First-principles data

## MgInAlSiO6 (R3), hydrogen in an interstitial position
r2SCAN results
relaxation volume Ω_rel of an interstitial hydrogen atom: 6.9 Å³
Δμ_tot of the cell upon incorporation of a single H atom: 0.00 μ_B